Simulation summary

Calculations on Re$_3$FeB$_4$ (P-6m2) with r2SCAN meta-GGA yield a cell volume (Z = 1) of 82.72 Å³.
Calculations on BaPdBi (Pnma) with r2SCAN meta-GGA yield a unit cell volume (12 atoms) of 346.3 Å³.
With DFT (PBEsol), we obtain for ZrPtAu$_7$ (Imm2) a unit cell volume (Z = 2) of 309.3 Å³ and a volume per atom of 17.18 Å³.
With DFT (PBEsol), we obtain for Ca$_2$LuAu$_7$P$_3$ (I-4m2) a unit cell volume (26 atoms) of 501.0 Å³.
Calculations on YU$_2$S$_2$ (P-3m1) with r2SCAN meta-GGA yield a volume of the unit cell of 103.6 Å³, a number of atoms in the cell of 5 and a volume per atom of 20.72 Å³.
Calculations on InAlSe2 (I4/mcm) with r2SCAN meta-GGA yield a unit cell volume of 411.6 Å³, a number of formula units Z of 4 and a volume per atom of 25.73 Å³.
Calculations on CdCl2-type NiCl$_2$ (R-3m) with rev-vdW-DF2 yield a unit cell volume (hexagonal axes, 9 atoms) of 174.7 Å³ and a volume per atom of 19.41 Å³.
Calculations on Hg$_3$ZrSe$_2$Br$_6$ (P-3m1) with r2SCAN+rVV10 yield a cell volume V (12 atoms) of 380.3 Å³.